Formula	Symmetry	Method	Result
HfNb3N4	P-6m2	DFT-PBEsol	unit cell volume 85.02 Å³; number of atoms in the cell 8
BiRb2CsBr6	P2_1/c, monoclinic	r2SCAN+rVV10	unit-cell volume 798.4 Å³; number of formula units Z 2